Computed values

- Ba<sub>2</sub>SrTi<sub>3</sub>O<sub>9</sub> in P4mm, tetragonal: rigid-ion Morse (force field) (remark: doubtful) cell volume V (Z = 1) 188.6 Å³, volume per atom 12.58 Å³
- Ba<sub>3</sub>CaGeN<sub>4</sub> in P-1, triclinic: r²SCAN cell volume V 372.1 Å³, number of formula units Z 2
- Hf<sub>3</sub>Co<sub>3</sub>Ge<sub>2</sub>Si in P-6, hexagonal: RPBE (remark: doubtful) cell volume V 138.3 Å³, number of atoms in the cell 9
- TlAlTe2 in I4/mcm: HSE cell volume V (16 atoms) 509.3 Å³
- Sr<sub>3</sub>GeN in Cmcm, orthorhombic: r2SCAN+rVV10 cell volume V (20 atoms) 533.4 Å³, volume per atom 26.67 Å³
- CaSn in Cmcm: GGA-PBEsol cell volume V 234.7 Å³, number of formula units Z 4
- In<sub>5</sub>GaN<sub>3</sub>As<sub>3</sub> in Cm, monoclinic: MACE-MPA-0 (machine-learned potential) cell volume V 505.0 Å³, number of atoms in the cell 24, volume per atom 21.04 Å³
- Ga<sub>3</sub>Al<sub>3</sub>TeSe<sub>2</sub>S<sub>3</sub> in P31m, trigonal: LDA cell volume V (12 atoms) 279.8 Å³, volume per atom 23.32 Å³
- TaSn<sub>4</sub>S<sub>8</sub>Se<sub>2</sub> in P3m1, trigonal: rev-vdW-DF2 cell volume V (Z = 1) 342.2 Å³, volume per atom 22.81 Å³
- Sn<sub>4</sub>GeSeTe<sub>4</sub> in R3m, rhombohedral: HSE cell volume V (hexagonal axes) 919.4 Å³, number of atoms in the cell 30
- tin ditelluride in P6<sub>3</sub>mc, hexagonal: r2SCAN+rVV10 cell volume V 191.4 Å³, number of formula units Z 2
- Y<sub>2</sub>NbVSe<sub>8</sub> in I-4, tetragonal: revTPSS cell volume V (Z = 2) 615.2 Å³
- Ag2CdGeTe2Se2 in C2: r2SCAN+rVV10 cell volume V (Z = 2) 461.1 Å³
- Mg<sub>2</sub>AgAlS<sub>4</sub> in I-42m, tetragonal: PET-OMAD-S (machine-learned potential) cell volume V (16 atoms) 345.6 Å³
- HfTi2S6 in P-31m: r2SCAN+D3(BJ) cell volume V (9 atoms) 181.6 Å³
- Ag4Al3InSe8 in C2: PET-OMat-S (machine-learned potential) cell volume V 837.3 Å³, number of formula units Z 2, volume per atom 26.17 Å³
- Sc<sub>2</sub>SbBi in R-3m, rhombohedral: PET-OMat-S (machine-learned potential) cell volume V (hexagonal axes) 318.6 Å³, number of atoms in the cell 12
- HgSnSTe in Amm2: LDA cell volume V (Z = 2) 195.5 Å³
- Sc<sub>3</sub>Hf<sub>2</sub>Sb<sub>3</sub> in P6<sub>3</sub>/mcm, hexagonal: r²SCAN cell volume V (16 atoms) 358.7 Å³
- yttrium indium oxide in R3c, rhombohedral: MACE-MPA-0 (machine-learned potential) cell volume V (hexagonal axes) 423.6 Å³, number of atoms in the cell 30
- HfVF8 in Cccm: r2SCAN+rVV10 cell volume V (40 atoms) 537.2 Å³
- ferroelectric orthorhombic zirconia: GGA-PBE cell volume V 139.2 Å³, number of formula units Z 4
- Ca2BeWO6 in I4/m: HSE cell volume V (20 atoms) 207.6 Å³, volume per atom 10.38 Å³
- TiNb<sub>5</sub>C<sub>4</sub> in C2/m, monoclinic: r²SCAN cell volume V 257.2 Å³, number of formula units Z 2, volume per atom 12.86 Å³